Crystal & Symmetry & Theory & Result \\
\hline
hexagonal barium dihydride & - & GGA-PBE & unit cell volume (6 atoms) 102.7 Å³ \\
Mo2Sr5N7 & P-1 & r2SCAN meta-GGA & unit cell volume 499.5 Å³; number of formula units Z 2 \\